Simulation summary

With DFT-r2SCAN, we obtain for intermetallic YHfRe4(11-23) surface in P6_3mc, #186 an E_surf of 2.87 J m-2. With DFT-r2SCAN, we obtain for intermetallic Sc2Cu5Ga3(130) surface in Cmc2_1, #36 an E_surf of 1.60 J m-2. Calculations on the (10-12) face of lithium cerium nitride Li2CeN2 in P-3m1, #164 with DFT-r2SCAN yield an E_surf of 0.93 J m-2. With DFT-r2SCAN, we obtain for LiNa5B6O12(101) surface in C2, #5 an E_surf of 0.52 J m-2. Calculations on PdS2O7(110) surface in Cmcm, #63 with r2SCAN+rVV10 yield an E_surf of 0.17 J m-2. Calculations on intermetallic Ba4Pt2Bi(100) surface in I-42d, #122 with r2SCAN+rVV10 (remark: perhaps lowered by a distortion) yield an E_surf of 0.57 J m-2. With DFT-r2SCAN, we obtain for intermetallic AuAg4In(11-20) surface in P3m1, #156 (5.9 Å thick) an E_surf of 0.79 J m-2. Calculations on V7HfGd7SiO32(110) surface in Fmm2, #42 with DFT-r2SCAN yield an E_surf of 0.68 J m-2.